Computed values

CrB-type scandium monosilicide in Cmcm, No. 63; HISS; wavenumber of the lowest-lying optical phonon at the Brillouin zone centre (negative if imaginary): 198.0 cm⁻¹